First-principles data

Formula & Space group & Theory & Result \\
\hline
orthorhombic MgMnB$_{14}$ & No. 74 & r2SCAN & mean Bader atomic volume of magnesium 5.8 Å³; mean Bader atomic volume of manganese 8.4 Å³; mean Bader atomic volume of boron 7.9 Å³ \\
VMnP & P-62m & r2SCAN & average partial charge on vanadium by Bader partitioning 1.10 e; average partial charge on manganese by Bader partitioning 0.37 e; average partial charge on phosphorus by Bader partitioning -1.46 e \\